Simulation summary

Within r2SCAN+rVV10, La3HfSb5 (P63/mcm) is found to have a D(EF) of 0.31 per eV per atom. Within r2SCAN+rVV10+SOC, Pb3SnSe2Te2 (Cm, no. 8) (remark: doubtful: the gap is so narrow that the bands may be crossed or inverted) is found to have a calculated minimum direct band gap of 0.195 eV. Within r2SCAN meta-GGA, IrCo8 (I4/mmm, no. 139) (at 12 GPa) is found to have a near-Fermi-level density of states (DOS, window half-width ≈ 0.2 eV) of 0.794 states/eV per atom, a spin polarisation in the vicinity of the Fermi level of -69.26 % and a highest spin magnetic moment among all atomic sites of 1.965 Bohr magnetons. Gd2VO4(AsO4) (I-4m2) (at 300 K) was studied in r2SCAN meta-GGA, where its phonon frequency below which 50% of the heat is carried equals 62 cm⁻¹ and its phonon frequency below which 90% of the heat is carried equals 139 cm⁻¹. FeCo2Pt (I4/mmm, no. 139) was studied in r2SCAN+SOC, where its orbital moment μL of Co for spins parallel to the c axis equals 0.076 Bohr magnetons. Within r2SCAN+rVV10, SbSF (Pnma) is found to have a conduction-band effective mass of 0.35 mₑ. Within r2SCAN meta-GGA, Sr3Pd20Si6 (Fm-3m, no. 225) is found to have a ratio of absorption cross-section to particle volume for a small sphere suspended in water at wavelengths of 400 to 700 nm of 20 μm²/μm³ and a ratio of absorption cross-section to particle volume for a small sphere suspended in water at wavelengths of 700 to 1350 nm of 5.3 μm²/μm³. Ru2Sb3As (Pm) was studied in r2SCAN meta-GGA, where its formation enthalpy equals -0.3 eV/atom. A Ga-for-Si substitution (GaSi) in TiOsRuSi (F-43m, no. 216) (1 in 8) was studied in HSE06 hybrid DFT, where its calculated widest DOS gap near the Fermi level EF equals 0.628 eV and its calculated energy of the lowest unoccupied state relative to the highest occupied state equals 0.000 eV. Within r2SCAN+rVV10 shifted to the HSE06 gap, Rb2AsCl3F2 (P-1) is found to have a refractive index n (λ → ∞) of 1.79, a high-frequency relative permittivity of 3.19, a refractive index n (λ = 589 nm) of 1.83, a birefringence in the long-wavelength limit of 0.046, a birefringence at a wavelength of 589 nm of 0.057 and a V-number of 23. the cubic CoAl(110)/cubic La2O3(110) interface was studied in r2SCAN+rVV10, where its shortest film–substrate distance equals 1.85 Å and its interfacial dipole shift equals 3.14 eV. SnS2 (0001) (P63/mmc, no. 194) was studied in r2SCAN+rVV10, where its surface energy equals 0.1 J/m². Within PET-OMAD-S (machine-learned potential), anatase HfO2 (at 3 GPa) is found to have a lowest ω_opt(Γ) (< 0 if imaginary) of 109.9 cm⁻¹. Within r2SCAN+U and HSE06, HoMnO3 (Pnma) is found to have a frequency of the strongest IR mode of 374 cm⁻¹, an IIR of the strongest band of 654 km/mol, a total infrared intensity of 4092 km/mol and a maximum polar LO phonon wavenumber of 705 cm⁻¹. Ti2Pd2Au2InAl (P-4m2) was studied in r2SCAN meta-GGA, where its avg. Bader charge (Ti) equals 1.50 e, its avg. Bader charge (Pd) equals -1.13 e, its avg. Bader charge (Au) equals -1.44 e, its avg. Bader charge (In) equals 0.41 e and its avg. Bader charge (Al) equals 1.73 e. a-As6Ge30Te64 was studied in r2SCAN+rVV10 (remark: a learned potential made the glass), where its average As Born effective charge Z* equals 0.92 e, its average Ge Born effective charge Z* equals 2.01 e and its average Te Born effective charge Z* equals -1.06 e. Within r2SCAN+rVV10 with HSE06 band edges, an orthorhombic ZrSi2(010) contact on rhombohedral Ga2O3(01-12) (remark: this method failed a lab check: a barrier's change between two metals on one substrate) is found to have an n-SBH of 0.90 eV and a p-SBH of 3.73 eV. Rb4SiTe4 (P42/nmc, no. 137) was studied in r2SCAN+rVV10 shifted to the HSE06 gap, where its refractive index at 589 nm (E ⊥ c) equals 2.25 and its nc(589 nm) equals 2.21. Ba3MgPtO6 (R-3c, no. 167) (at 600 K) was studied in r2SCAN meta-GGA, where its phonon frequency below which 50% of the heat is carried equals 55 cm⁻¹ and its phonon frequency below which 90% of the heat is carried equals 163 cm⁻¹. Ca4ZrTi3Si4O20 (P-1, no. 2) was studied in r2SCAN meta-GGA, where its energy offset between the first and second valence bands equals 0.06 eV. TiCuZnIn (Pmmm) was studied in DFT (PBEsol), where its lowest ω_opt(Γ) (< 0 if imaginary) equals 79.49 cm⁻¹. AgGe3Te4 (Pm, no. 6) was studied in r2SCAN+rVV10, where its volume equals 26 Å³ per atom. Within r2SCAN+rVV10 with HSE06 band edges, Fm-3m CsF(100) on R3m BaTiO3(11-20) is found to have a valence band step from BaTiO3 to CsF of -2.16 eV and a conduction band step from BaTiO3 to CsF of 1.52 eV. Within DFT (PBEsol), ScPt2Zn3 (P6/mmm) (+1% biaxial strain in the (0001) plane) is found to have a volume of 16 Å³ per atom. Within r2SCAN meta-GGA, ZnO (R3m, no. 160) (remark: signs depend on the cell's orientation) is found to have an electro-optic tensor element r33 of 4.18 pm/V, an electro-optic tensor element r13 of -2.16 pm/V, an electro-optic tensor element r51 of -1.91 pm/V and an electro-optic tensor element r22 of 1.02 pm/V. Within r2SCAN meta-GGA, NaNiIO6 (P312, no. 149) is found to have a B/G of 1.72, a longitudinal acoustic velocity of 5.18 km/s, a speed of sound (transverse waves) of 2.96 km/s, an average sound speed v_avg of 3.29 km/s, a ΘD of 426 K and a κ_min of 1.2 W/m·K. SrHfS3 (I4/mcm, no. 140) was studied in DD-RSH-CAM, where its calculated minimum direct band gap equals 2.187 eV. CrPt2Cd (P4/mmm) was studied in DFT (PBEsol), where its volume equals 15 Å³ per atom. Within r2SCAN meta-GGA, Ag4CdGe2S7 (Cc, no. 9) is found to have a n(Ge 4p) per atom summed over filled states of 2.2, a n(S 3p) per atom summed over filled states of 4.8 and a VBM-referenced center of mass of the occupied S 3p partial DOS of -3.08 eV. Zn2NiMn3O8 (C2/m, no. 12) was studied in r2SCAN+U, where its effective density of states in the valence band at 300 K equals 3.5e+19 cm^-3, its energy offset ΔE to the next same-spin valence band equals 0.07 eV and its energy separation between the spin-up and spin-down valence-band maxima equals 1.11 eV. Within r2SCAN meta-GGA, HfAsP (P4/nmm, no. 129) is found to have an a of 3.622 Å, a lattice parameter c of 7.981 Å, a mass density of 9.021 g/cm^3 and an average distance from each atom to its closest neighbor of 2.681 Å. Within r2SCAN meta-GGA, TmMn2 (P63/mmc, no. 194) is found to have a D(EF) of 0.73 per eV per atom.